DFT results

At the DFT-r2SCAN level, trigonal Co₂S₃ (cobalt(III) sulfide) (P3̄1c) shows a Co–S nearest-neighbor distance of 2.24 Å.
According to DFT-r2SCAN, hexagonal B₂Ir₃Pu (P6/mmm) has an Ir–B nearest-neighbor distance of 2.19 Å and a nearest-neighbour spacing d(Pu–Pu) of 2.89 Å.
At the DFT-r2SCAN level, tetragonal As₂Ca₄S (I4̄2d) shows a Ca–S nearest-neighbor distance of 2.89 Å and a Ca–As nearest-neighbor distance of 2.91 Å.
At the r2SCAN+U level, monoclinic BiFeO₃ (bismuth ferrite) (C2/m) shows a Fe–O nearest-neighbor distance of 1.93 Å and a Bi–O nearest-neighbor distance of 2.18 Å.
According to DFT-r2SCAN, tetragonal Cu₂GaLaSi (I4mm) has a Cu–Si nearest-neighbor distance of 2.40 Å, a Cu–Ga nearest-neighbor distance of 2.48 Å and a La–Cu nearest-neighbor distance of 3.22 Å.
At the DFT-r2SCAN level, monoclinic Ga₄Mg₅ (C2/m) shows a nearest-neighbour spacing d(Ga–Ga) of 2.53 Å and a Mg–Ga nearest-neighbor distance of 2.73 Å.
According to r2SCAN+U, LaY3Cr4O12 (Pm) has a Cr–O nearest-neighbor distance of 1.96 Å, an Y–O nearest-neighbor distance of 2.24 Å and a La–O nearest-neighbor distance of 2.36 Å.
At the r2SCAN+rVV10 level, Nb2VS6 (C2/m) shows a Nb–S nearest-neighbor distance of 2.33 Å and a V–S nearest-neighbor distance of 2.42 Å.
According to DFT-r2SCAN, tetragonal Cu₂ZnZr₂ (P4/mbm) has a nearest-neighbour spacing d(Cu–Cu) of 2.47 Å, a Zr–Cu nearest-neighbor distance of 2.65 Å and a Cu–Zn nearest-neighbor distance of 2.72 Å.
According to r2SCAN+rVV10, Rb2CuBrCl3 (Aea2) has a Cu–Cl nearest-neighbor distance of 2.27 Å, a Cu–Br nearest-neighbor distance of 2.54 Å and a Rb–Cl nearest-neighbor distance of 3.30 Å.
At the r2SCAN+rVV10 level, CdI2-type germanium diiodide shows a Ge–I nearest-neighbor distance of 3.00 Å.
At the DFT-r2SCAN level, monoclinic Mg₈SiSn₂ (C2/m) shows a Mg–Si nearest-neighbor distance of 2.69 Å and a Mg–Sn nearest-neighbor distance of 2.89 Å.